monoclinic Hf2ZrO5S in No. 14
functional: r²SCAN+rVV10
volume: 12.2 Å3/atom

tetragonal Ta4GaSi in No. 124
functional: r²SCAN
N(EF) including spin-orbit coupling: 0.54 per eV per atom

orthorhombic RbP4N7 in No. 62
functional: HSE
calculated energy gap: 5.32 eV

LiNbO3-type PbZnO3 in No. 161, at 300 kelvin
functional: r²SCAN
phonon frequency at 50% of cumulative κ_lat (grain size 100 nm): 66 cm⁻¹
phonon frequency at 90% of cumulative κ_lat (grain size 100 nm): 253 cm⁻¹

Co3(BO3)2 in P21212
functional: r²SCAN+U
paramagnetic Curie temperature θp: -23 K
experiment: Co3(BO3)2 (kotoite, Pnnm): Curie-Weiss temperature -63 K (polycrystal, magnetic susceptibility)

Al27.8Ba6.8Hf5.6O59.8 glass
functional: r²SCAN+rVV10
remark: a learned potential made the glass
Cahill–Pohl κ_min at 300 K: 0.99 W m⁻¹ K⁻¹
high-temperature k_min from the Cahill model: 1.1 W m⁻¹ K⁻¹
longitudinal acoustic velocity: 5.51 km/s
transverse speed of sound: 2.99 km/s

tetragonal RhPd3Pt2 in No. 123
functional: r²SCAN
400–700 nm absorption cross section per volume of a sphere in water in the small-particle limit: 11 μm²/μm³
700–1350 nm absorption cross section per volume of a sphere in water in the small-particle limit: 2.2 μm²/μm³

hexagonal SnTaS2 in No. 187
functional: r²SCAN
plasma energy: 4.37 eV
RMS Fermi velocity: 7.93 ×10⁵ m/s
bulk resistivity × electron mean free path: 23.2 ×10⁻¹⁶ Ω m²
min. plasma freq.: 2.42 eV
ωp,max: 5.08 eV
ρλ product along the best axis: 17.8 ×10⁻¹⁶ Ω m²

monoclinic hafnia in No. 14, hole carriers
functional: HSE06+SOC
Seebeck coefficient α for a doping density of 1e+18/cm³ at 300 K: 678 μV K⁻¹
Seebeck coefficient α for a doping density of 1e+19/cm³ at 300 K: 481 μV K⁻¹
Seebeck coefficient α for a doping density of 1e+20/cm³ at 300 K: 286 μV K⁻¹
Seebeck coefficient α for a doping density of 1e+21/cm³ at 300 K: 105 μV K⁻¹

orthorhombic MoPt2GeSi2 in No. 26
functional: r²SCAN
plasma energy: 3.59 eV
RMS Fermi velocity: 6.34 ×10⁵ m/s
bulk resistivity × electron mean free path: 25.1 ×10⁻¹⁶ Ω m²
min. plasma freq.: 2.51 eV
ωp,max: 4.14 eV
ρλ product along the best axis: 19.5 ×10⁻¹⁶ Ω m²

hexagonal indium monosulfide in No. 187
functional: HSE06+SOC
intrinsic Seebeck coefficient along the a axis at 900 K: -790 μV K⁻¹

monoclinic Rb3Ho2TmO6 in No. 12
functional: r²SCAN
CBM effective mass: 0.57 mₑ

orthorhombic BaCu4S3 in No. 63, Ba monovacancy
functional: HSE
remark: The perfect crystal gains by a distortion that a defect or a carrier set off in another calculation, so it is probably unstable at 0 K, and these numbers are for the undistorted form
acceptor ionization energy (0/1-): 0.01 eV
(0/1-) defect level below the bottom of the conduction band: 0.87 eV
(1-/2-) defect level above the top of the valence band: 0.06 eV
(1-/2-) defect level below the bottom of the conduction band: 0.82 eV

triclinic AgB12H12 in No. 2
functional: r²SCAN+rVV10
total magnetic moment per atom: 0.00 μ_B/atom

orthorhombic BaLaAgS3 in No. 63, hole carriers
functional: HSE06+SOC
Seebeck coefficient α for a doping density of 1e+18/cm³ at 600 K: 682 μV K⁻¹
Seebeck coefficient α for a doping density of 1e+19/cm³ at 600 K: 485 μV K⁻¹
Seebeck coefficient α for a doping density of 1e+20/cm³ at 600 K: 293 μV K⁻¹
Seebeck coefficient α for a doping density of 1e+21/cm³ at 600 K: 125 μV K⁻¹

tetragonal SrCa2BiN in No. 123, at 600 kelvin
functional: r²SCAN+rVV10
median MFP of heat-carrying phonons: 3.5 nm
median heat-carrier speed: 2.3 km/s
median lifetime of heat-carrying phonons: 2.7 ps

CrON in C2/m, at 600 K
functional: r²SCAN
phononic part of the thermal conductivity for heat flow along the crystallographic a axis: 15 W m⁻¹ K⁻¹
lattice thermal conductivity along [010]: 14 W m⁻¹ K⁻¹
lattice thermal conductivity κl in the c direction: 18 W m⁻¹ K⁻¹

Cu(001) on K-ended KMgF3(001) (cubic perovskite structure)
functional: r²SCAN+rVV10
interface spacing: 3.08 Å

rhombohedral Sr3Pd7Au2 in No. 166
functional: r²SCAN
shear modulus: 37.1 GPa
elastic modulus: 99.2 GPa
Poisson's ratio: 0.34
mass per unit volume: 9.75 g cm⁻³
bulk modulus (K): 101 GPa
elastic anisotropy (universal index): 0.39

SrGe5(P2Se6)3 in Pc
functional: r²SCAN, on the structure from r²SCAN+rVV10, of the electrons alone, at long wavelengths
r2SCAN refractive index: 2.827
Δn (r2SCAN): 0.245

monoclinic Pd8Ga2Si in No. 12
functional: r²SCAN
main component Vzz of the EFG tensor at Ga: 4.38 ×10²¹ V/m²
η of the EFG at Ga: 0.04
magnitude of the Ga quadrupole coupling constant: 18.1 MHz
Ga NQR frequency ν_NQR (highest line): 9.05 MHz
main component Vzz of the EFG tensor at Si: -1.22 ×10²¹ V/m²
η of the EFG at Si: 0.63

monoclinic LaYBr6 in No. 12
functional: r²SCAN+rVV10 shifted to the HSE06 gap
n(0): 1.89
high-frequency dielectric constant: 3.56
optical constant n at 589 nm: 1.94
Δn(λ → ∞): 0.058
Δn at 589 nm: 0.064
Abbe number (νd): 24

Ga2AlCrSe6 in C2/c
functional: r²SCAN
formation energy relative to the convex hull: 79 meV per atom
cohesive energy of the solid: 3.54 eV/atom
mass per unit volume: 5.16 g cm⁻³

monoclinic C2H4N4 in No. 14
functional: LDA
hole effective mass mh* harmonically averaged over directions: 4.788 mₑ

Pb(111) (Fm-3m) on top of Tl(0001) (P63/mmc)
functional: r²SCAN+rVV10
ideal work of separation (W_sep): 1.00 J/m^2
minimum interfacial distance: 3.44 Å
contact potential difference Φ(Pb) − Φ(Tl): 0.0706 eV

triclinic BeGeW2Te6 in No. 1
functional: r²SCAN+rVV10
mass per unit volume: 7.57 g cm⁻³
energy relative to competing phases: 44 meV per atom
cohesive energy of the solid: 4.11 eV/atom
density of states at the Fermi level: 0.17 per eV per atom

trigonal tin(II) sulfide in No. 156
functional: r²SCAN+rVV10
main component Vzz of the EFG tensor at Sn: -14.2 ×10²¹ V/m²
η of the EFG at Sn: 0.00
main component Vzz of the EFG tensor at S: -2.38 ×10²¹ V/m²
η of the EFG at S: 0.00
magnitude of the S quadrupole coupling constant: 4.00 MHz
S NQR frequency ν_NQR (highest line): 2.00 MHz

monoclinic Dy2CuB8O16 in No. 14, at 600 kelvin
functional: r²SCAN
a-axis lattice thermal conductivity of a single 100 nm grain: 3.9 W m⁻¹ K⁻¹
intragrain lattice thermal conductivity along b for a grain size of 100 nm: 2.1 W m⁻¹ K⁻¹
intragranular κ_lat along the c axis (grain size 100 nm): 1.5 W m⁻¹ K⁻¹

monoclinic Mn5Ir in No. 12
functional: r²SCAN
elastic stiffness constant C44: 104 GPa
elastic stiffness constant C55: 58.9 GPa
elastic stiffness constant C66: 109 GPa
elastic stiffness constant C15: 20.1 GPa
elastic stiffness constant C25: 1.1 GPa
elastic stiffness constant C35: -35.5 GPa

Ge2SeS in Pmc21
functional: r²SCANh
remark: doubtful: it includes the strain energy of another functional's geometry
ΔE_mix vs. Pnma GeSe and Pnma GeS: 6.758 meV per atom

tetragonal LaPtAuCd2 in No. 107
functional: r²SCAN
plasma energy: 4.68 eV
RMS Fermi velocity: 6.16 ×10⁵ m/s
bulk resistivity × electron mean free path: 14.5 ×10⁻¹⁶ Ω m²
min. plasma freq.: 4.54 eV
ωp,max: 4.75 eV
ρλ product along the best axis: 13.8 ×10⁻¹⁶ Ω m²

Sr1.786Ba0.214In2O5 in No. 46, configurationally random alloy
functional: r²SCAN
volume: 15.8 Å3/atom